Computed values

Crystal & Symmetry & Case & Theory & Result \\
\hline
cubic Laves phase YCo$_{2}$(100) surface & - & outermost layer half a layer of Co, subsurface Y & DFT-r2SCAN & Co surface-atom displacement along the outward normal, referenced to the slab center -0.26 Å \\
zinc-blende ZnSe & F-43m & (110) surface, ending in ZnSe over ZnSe & DFT-r2SCAN & Zn surface-atom displacement along the outward normal, referenced to the slab center -0.49 Å; Se surface-atom displacement along the outward normal, referenced to the slab center 0.16 Å \\